{"compound": "Sr2SnS4", "space_group": "Ama2", "system": "La on Sr's site, site 4a at 0 0 0, in the growth that favours it most", "method": "r²SCAN+rVV10 with HSE06 band edges", "remark": "further charges may be stable", "formation energy ΔEf with the Fermi level at the center of the bandgap [eV]": 0.22}
{"compound": "cubic Pu3CSb", "space_group": "Pm-3m", "method": "r2SCAN meta-GGA", "electronic DOS at the Fermi energy [per eV per atom]": 1.94}